diamond-cubic Ge (space group Fd-3m), S on Ge's site next to a vacancy of Ge | HSE (remark: shallow levels aren't counted) | highest stable charge 1 e | lowest stable charge -2 e
alpha-quartz silicon(IV) oxide (space group P3₂21, no. 154), pair made of an interstitial F atom and Si-site Al | HSE (remark: Al_Si–F_i can rearrange into a lower defect; shallow levels aren't counted) | highest stable charge 1 e | lowest stable charge -2 e
cassiterite (tin(IV) oxide), pair made of Sn-site Ta and Sn-site Ga | HSE (remark: shallow levels aren't counted) | highest stable charge 1 e | lowest stable charge 0 e
indium gallium zinc oxide (InGaZnO₄) (space group P2/m, no. 10), pair made of a Zn antisite on the Ga site and Ga-site Sn, ordered alloy | HSE (remark: shallow levels aren't counted) | highest stable charge 1 e | lowest stable charge 0 e